Computed values

r2SCAN+rVV10 predicts that Bi2GeTe4 in R3m has a cell volume V (hexagonal axes, Z = 3) of 685.4 Å³.
PBEsol+D3(BJ) gives Cu₂HgS₂SnTe₂ in Fmm2 a cell volume V of 773.1 Å³ and a number of formula units Z of 4.
TM predicts that GaOSr₃ in Pm3̄m has a cell volume V of 133.0 Å³ and a number of atoms in the cell of 5.
r2SCAN-L gives AsCu₄KS₄ in P2₁ a cell volume V (20 atoms) of 391.2 Å³ and a volume per atom of 19.56 Å³.
DFT-r2SCAN gives AlB2-type thorium disilicide a unit cell volume (3 atoms) of 61.26 Å³.
DFT-r2SCAN gives LuO₆Pa₂ in Immm a volume of the conventional unit cell of 233.1 Å³ and a number of formula units Z of 2.
DFT (LDA) gives AsBrGa₂ in P6̄m2 a unit cell volume (Z = 2) of 228.8 Å³.
PET-MAD-S 1.6 (machine-learned potential) predicts that Hg₂Mg₂SSe₃ in P3m1 has a unit cell volume of 217.2 Å³ and a number of formula units Z of 1.
DFT-r2SCAN gives ordered BaZr₀.₇₅Ti₀.₂₅O₃ in P4/mmm a unit-cell volume of 287.4 Å³ and a number of atoms in the cell of 20.
MACE-MPA-0 (machine-learned potential) gives Ru₂Si₂SrTa in P4mm a unit cell volume (6 atoms) of 118.7 Å³ and a volume per atom of 19.78 Å³.
DFT-r2SCAN predicts that KS₂Sc in P3̄m1 has a conventional cell volume (4 atoms) of 93.28 Å³.
PET-OMat-S (machine-learned potential) predicts that NbO₅Ta in Pm has a unit cell volume (7 atoms) of 99.98 Å³ and a volume per atom of 14.28 Å³.
N12 gives GeO₈SnZn₄ in C2/m a cell volume V of 616.2 Å³, a number of formula units Z of 4 and a volume per atom of 11.00 Å³.
TPSS predicts that diamond cubic elemental silicon in Fd3̄m has a unit-cell volume (8 atoms) of 162.0 Å³.
DFT-r2SCAN gives SbSc₂Te in P6₃/mmc a unit-cell volume of 204.4 Å³ and a number of atoms in the cell of 8.
revTPSS predicts that Co₁₆Ge₁₂Nb₁₅Si₄Ti in I4̄3m has a conventional cell volume (96 atoms) of 1425 Å³.